| Crystal | Symmetry | Functional | Result |
|---|---|---|---|
| Pd2Fe | P-3m1, trigonal | r2SCAN meta-GGA | cell volume V 42.60 Å³; number of atoms in the cell 3 |
| SnGe2S3 | I4/mmm, tetragonal | DFT (PBEsol) | cell volume V (12 atoms) 248.7 Å³; volume per atom 20.73 Å³ |
| Ni3GeTe2 | P63/mmc, hexagonal | r2SCAN meta-GGA | cell volume V 225.2 Å³; number of formula units Z 2 |
| Fe2MoCrTi4 | P4/mmm, tetragonal | PET-OMat-S (machine-learned potential) | cell volume V (8 atoms) 112.8 Å³; volume per atom 14.11 Å³ |
| chernovite-(Y) (YAsO4) | - | r2SCAN meta-GGA | cell volume V (24 atoms) 315.8 Å³ |
| Nb2CoSi2 | C2/m, monoclinic | PET-OMat-S (machine-learned potential) | cell volume V (Z = 4) 287.6 Å³ |
| Tl5CuO2Te | P4/mmm | r2SCAN meta-GGA | cell volume V (9 atoms) 255.3 Å³ |
| SnAlInGeO6 | R3 | DFT (PBE) | cell volume V (hexagonal axes) 366.0 Å³; number of atoms in the cell 30 |
| Sn2GeSi | P-6m2, hexagonal | PBEsol+D3(BJ) | cell volume V (8 atoms) 214.9 Å³; volume per atom 26.86 Å³ |
| BiBa6B3S12 | P21/c, monoclinic | BEEF-vdW | cell volume V 2358 Å³; number of atoms in the cell 88; volume per atom 26.80 Å³ |
| FeCu2YSr2O7 | Ima2, orthorhombic | r2SCAN+U | cell volume V 673.9 Å³; number of formula units Z 4 |
| CuO | P42/mmc, tetragonal | PBE+U | cell volume V 44.11 Å³; number of atoms in the cell 4 |